| crystal | symmetry | case | theory | remark | surface energy [J/m²] |
|---|---|---|---|---|---|
| Cs3 Se3 Si1(11-1) slab | C2/m | - | r²SCAN | may be polar | 0.27 |
| zinc-blende Ge0.5Si0.5(100) slab | - | - | r²SCAN | may be polar | 1.33 |
| Ca1 Ir1 Si3(101) slab | I4mm | - | r²SCAN | - | 1.21 |
| Al1 Ni4 Zr5(201) slab | P4/m | spin polarization neglected | r²SCAN | - | 1.84 |
| α-GeTe | R3m | (11-20) surface, ending in half a plane of GeTe over GeTe | r²SCAN+rVV10 | - | 0.47 |
| ordered Sn0.25Ge0.75Se2O6(01-12) slab | R-3 | - | r²SCAN+rVV10 | - | 1.04 |
| Al1 Mg1 S5 Sc1 Zn1(11-20) slab | P3m1 | - | r²SCAN+rVV10 | - | 0.78 |
| B2 S1(105) slab | I41/amd | - | r²SCAN | - | 1.45 |
| Br1 O2 Sr1 Tl1(001) slab | P21/m | 16.4 Å thick | HSE | - | 0.46 |
| O6 Sc2 Te1(201) slab | P42/mnm | - | r²SCAN | - | 1.48 |
| C26H22Bi2Br6S4(-113) slab | P-1 | outermost layer Br (out of H4Br), subsurface H, H2S, 4 H (out of H4Br) and 2 C | r²SCAN+rVV10 | - | 0.18 |
| B4 Sc3 Si1(11-26) slab | P-6m2 | - | r²SCAN | - | 2.08 |
| NdYB2N4 | P1 | (100) surface | r²SCAN | - | 1.52 |
| Cr1 N2 W1(11-20) slab | R3m | 7.1 Å thick | r²SCAN | not the ground state | 2.16 |
| La6In2CO | Fm-3m | (110) surface, ending in half a plane of La over La2In2CO | r²SCAN | - | 1.01 |
| As1 N3 Th3(0001) slab | R-3 | - | r²SCAN | - | 1.07 |
| La6NSe3S2 | C2/m | (010) surface, 12.3 Å film | r²SCAN+D4+SOC | doubtful: it includes the strain energy of another functional's geometry | 1.03 |
| F6 In1 Mo1 V1(011) slab | Ima2 | - | r²SCAN | - | 0.57 |
| Ba1 Cl2(100) slab | I41/amd | - | r²SCAN+rVV10 | - | 0.25 |
| As2 Be1(001) slab | C2/c | outermost layer BeAs, subsurface 2 As | r²SCAN | - | 1.14 |
| Ge2 Li3 Sn1(100) slab | I41/a | - | r²SCAN+rVV10 | - | 0.57 |
| Ga1 P1 Pd5(101) slab | P4/mmm | outermost layer half a plane of Pd, subsurface Pd and Pd | r²SCAN | - | 1.47 |
| Fe3Co4Ga | R-3m | (11-20) surface | r²SCAN | - | 2.52 |
| In1 P1 Si4(110) slab | C2 | - | r²SCAN | may be polar | 0.66 |